When the Cu₂CdSnTe₂Se₂ (100) surface (space group C2, no. 5) is calculated with r2SCAN+rVV10, the surface energy is 0.4 J/m².

We ran r²SCAN on the (010) surface of MnCu7Al2Si2 (space group P2/c) and found that its surface energy is 1.2 J/m².

We ran r²SCAN on the Fe₁₃Co₃ (310) surface (space group Pm3̄m, no. 221) and found that its surface energy is 2.7 J/m².

When the NaSr₄GaAs₂Te₃ (001) surface (space group P2₁/c, no. 14) is calculated with r²SCAN, the surface energy is 0.4 J/m².

We ran HSE on the LaTaN₂O (010) surface (space group P2₁/m, no. 11) (3.9 Å film) and found that its surface energy is 0.9 J/m².

We ran r²SCAN on the Mg₇SnSb₈F₄₀ (11̄1) surface (space group P1, no. 1) and found that its surface energy is 0.4 J/m².

When the (011̄2) surface plane of Sr₃(BO₃)₂ (strontium orthoborate) (space group R3̄c, no. 167) (top layer O, then Sr) is calculated with r²SCAN, the surface energy is 0.8 J/m².

We ran r2SCAN+rVV10 on the Cs₂UO₂(NO₃)₄ (100) surface (space group P2₁/c, no. 14) and found that its surface energy is 0.2 J/m².

When the half-Heusler TiPtGe (331) surface is calculated with r²SCAN (remark: may be polar), the surface energy is 2.1 J/m².

We ran r²SCAN on the ε-AuSn₂ (001) surface (top layer Sn, then Au) and found that its surface energy is 0.6 J/m².

We ran r2SCAN+U on the MgTi₂O₄ (110) surface (space group I4₁/a, no. 88) (top layer a half layer of Mg, then O) and found that its surface energy is 1.4 J/m².

We ran PET-MAD-S 1.6 (machine-learned potential) on the Au₂Ag₆Sb (010) surface (space group Immm, no. 71) (8.7 Å film) and found that its surface energy is 1.0 J/m².